{"formula": "Hf4Ir3Cu", "sg": "Pmm2", "xc": "r2SCAN", "plasma frequency [eV]": 3.30, "rms Fermi velocity [×10⁵ m/s]": 3.79, "resistivity times mean free path [×10⁻¹⁶ Ω m²]": 18.4, "lowest plasma frequency [eV]": 2.84, "highest plasma frequency [eV]": 3.62, "resistivity times mean free path along best axis [×10⁻¹⁶ Ω m²]": 15.6}
{"formula": "C12H14N4O6Cd", "sg": "P-1, no. 2", "xc": "PBEsol+D3", "electron effective mass [electron masses]": 1.87}
{"formula": "YPd2In", "sg": "Fm-3m, no. 225", "xc": "r2SCAN", "superconducting gap [meV]": 0.21, "gap spread [%]": 49, "London penetration depth [nm]": 43, "coherence length [nm]": 450, "Sommerfeld coefficient with phonon enhancement [mJ/(K² mol of formula units)]": 7.3, "states of both spins at Fermi level [per eV per atom]": 0.48}
{"formula": "CoSnF6·6H2O", "sg": "P-1, no. 2", "xc": "r2SCAN+U+rVV10", "field gradient Vzz (Co) [×10²¹ V/m²]": 10.6, "field gradient's asymmetry (Co)": 0.21, "quadrupole coupling size (Co) [MHz]": 108, "highest NQR line (Co) [MHz]": 23.0, "field gradient Vzz (Sn) [×10²¹ V/m²]": 0.23, "field gradient's asymmetry (Sn)": 0.54}
{"formula": "CsRbV2N4", "sg": "F-43m, no. 216", "case": "+2% [110] uniaxial strain", "xc": "r2SCAN", "lowest optical phonon at the zone centre (negative if imaginary) [cm⁻¹]": 66.13}
{"formula": "CsCdInAs2", "sg": "C2/m, no. 12", "xc": "r2SCAN+rVV10", "volume [Å³ per atom]": 32.5}
{"formula": "La2Co2O3S2", "sg": "I4/mmm", "xc": "HSE06", "remark": "not the ground state", "magnetic moment [μB per atom]": 0.67}
{"formula": "BaSrBiF", "sg": "P4/nmm, no. 129", "xc": "PBEsol+D3", "formation energy [eV per atom]": -2.10}
{"formula": "CuCd2GaTe4", "sg": "I-42m, no. 121", "xc": "strained cells' levels (r2SCAN, without spin-orbit coupling)", "electrons' deformation potential [eV]": 6.0}
{"formula": "cesium hydroselenate", "sg": "P2_1/c, no. 14", "xc": "r2SCAN", "rms displacement along one axis at 0 K (Cs) [Å]": 0.051, "rms displacement along one axis at 0 K (H) [Å]": 0.130, "rms displacement along one axis at 0 K (Se) [Å]": 0.047, "rms displacement along one axis at 0 K (O) [Å]": 0.080}
{"formula": "La2Cu2Ge", "sg": "C2/m, no. 12", "xc": "r2SCAN", "energy above hull [meV/atom]": 90, "cohesive energy [eV/atom]": 4.36, "density [g/cm³]": 6.72}
{"formula": "Na6CoCl8", "sg": "R-3m, no. 166", "xc": "r2SCAN+U shifted to the HSE06 gap", "onset of direct absorption at 10 per μm [eV]": 5.91, "direct absorption at 589 nm [per μm]": 0.00, "efficiency of an ideal solar cell 0.5 μm thick by direct absorption [%]": 0.0}
{"formula": "Ba(C2H2O4)(C2O4)·2H2O", "sg": "C2/c", "xc": "r2SCAN+rVV10 and r2SCAN", "strongest infrared line [cm-1]": 1972, "strongest infrared line's intensity [km/mol]": 3493, "total infrared intensity [km/mol]": 23811, "highest polar longitudinal frequency [cm-1]": 3691}
{"formula": "K3LaBi2O6", "sg": "P-3m1, no. 164", "xc": "r2SCAN", "electrons per atom (filled shells, K 3p)": 6.0, "band centre from the valence band top (filled shells, K 3p) [eV]": -12.19, "electrons per atom (filled shells, La 5d)": 1.3, "band centre from the valence band top (filled shells, La 5d) [eV]": -1.82, "electrons per atom (filled shells, La 4f)": 0.3, "band centre from the valence band top (filled shells, La 4f) [eV]": -1.02}
{"formula": "ZnTiN2", "sg": "I-42d", "xc": "r2SCAN", "formation energy [eV per atom]": -1.05}
{"formula": "Ba2CaLaTe4", "sg": "P2/m, no. 10", "xc": "r2SCAN", "elastic Debye temperature [K]": 201.3}
{"formula": "Sr4Bi6O19", "sg": "I23, no. 197", "xc": "r2SCAN + spin-orbit coupling", "remark": "The undoped crystal's own electrons and holes change the coefficient by 10 μV/K or more up to 10¹⁹ per cm³ at 600 K and up to 10²⁰ at 900 K, and the second set's often at heavier doping and lower temperature too. Those values, of which some even have their sign reversed, hang on the gap, and on giving electrons and holes the same relaxation time. r2SCAN usually makes a gap too narrow. HSE06 gives these bands a gap of 1.57 eV; The holes are so heavy that they may hop rather than move in bands, which the calculation assumes", "undoped Seebeck coefficient (600 K) [μV/K]": -566, "undoped Seebeck coefficient (900 K) [μV/K]": -386}
{"formula": "a-BiTaOx (Bi:Ta = 56:44)", "xc": "r2SCAN+rVV10", "remark": "a learned potential made the glass", "electronic dielectric constant": 4.89, "static dielectric constant": 29.6}
{"formula": "GeSeTe", "sg": "C2/m, no. 12", "xc": "r2SCAN+rVV10+SOC", "density of states within about 0.2 eV of the Fermi level [states/eV per atom]": 0.345}
{"formula": "K2Te3", "sg": "Pnma", "xc": "r2SCAN+rVV10", "shear modulus [GPa]": 10, "Young's modulus [GPa]": 25}
{"formula": "Na4HgP2", "sg": "R-3m, no. 166", "case": "Li dopant on a Hg site, in the growth environment that most promotes this defect", "xc": "r2SCAN+rVV10 with HSE06 band edges", "remark": "further charges may be stable", "formation energy with Fermi level in mid gap [eV]": 0.90}
{"formula": "rhombohedral CsGeBr3", "sg": "R3m", "xc": "r2SCAN+rVV10", "highest phonon frequency [cm-1]": 213, "highest longitudinal phonon frequency at gamma [cm-1]": 210, "mean phonon frequency [cm-1]": 83, "Debye temperature of the mean phonon frequency [K]": 159, "widest phonon gap [cm-1]": 8, "zero point energy [meV/atom]": 15.4}
{"formula": "Cd4TeSe3", "sg": "R3m", "xc": "r2SCAN and r2SCAN+rVV10", "highest polar longitudinal frequency [cm-1]": 201}
{"formula": "AgIn5Te8", "sg": "P-42m, no. 111", "xc": "r2SCAN and r2SCAN+rVV10", "remark": "signs depend on the cell's orientation", "ions' part of the Pockels coefficient (r41) [pm/V]": 0.96, "ions' part of the Pockels coefficient (r63) [pm/V]": 0.44}
{"formula": "SrHgZn4", "sg": "P-6m2, no. 187", "xc": "r2SCAN", "formation energy [eV per atom]": -0.21}
{"formula": "Sc6Ga2C", "sg": "Fm-3m, no. 225", "xc": "r2SCAN", "mean Bader basin volume (Sc) [Å³]": 13.3, "mean Bader basin volume (Ga) [Å³]": 36.2, "mean Bader basin volume (C) [Å³]": 16.6}
{"formula": "PtAl6Si2", "sg": "P-62m, no. 189", "xc": "HISS", "theoretical band gap [eV]": 0.00}
{"formula": "AgCuHgSnSe4", "sg": "I-4", "xc": "PBEsol", "bulk modulus [GPa]": 58}
{"formula": "Cd3BeO4", "sg": "Pmn2_1, no. 31", "xc": "r2SCAN", "electron effective mass [electron masses]": 0.21}
{"formula": "TiOsP", "sg": "P-62m, no. 189", "xc": "r2SCAN", "unscreened plasma energy of free electrons [eV]": 2.82, "least unscreened plasma energy over polarisations [eV]": 2.00, "lowest plasmon [eV]": 23.39, "sunlight absorbed by an opaque piece [%]": 46, "daylight through a 10 nm film [%]": 18, "width of hyperbolic range [eV]": 0.00}
{"formula": "Fr2LiSbBr6", "sg": "Fm-3m, no. 225", "xc": "r2SCAN+rVV10", "highest NQR line (Br) [MHz]": 97.2}
{"formula": "AgZn2WO6", "sg": "P2_1/c, no. 14", "xc": "r2SCAN shifted to the HSE06 gap", "theoretical onset above band gap [eV]": 0.21, "onset of direct absorption at 10 per μm [eV]": 1.77, "efficiency of an ideal solar cell 0.5 μm thick by direct absorption [%]": 24.4}